At the r2SCAN level, the GaGe<sub>6</sub>Ni<sub>11</sub>O<sub>24</sub> (01-13) surface (space group P-3m1, no. 164) shows a surface energy of 1.33 J/m². At the r2SCAN+rVV10 level, the MoO<sub>6</sub>TeZn (001) surface (space group P2<sub>1</sub>2<sub>1</sub>2, no. 18) (terminated by 2 O over Mo) shows a surface energy of 0.27 J/m².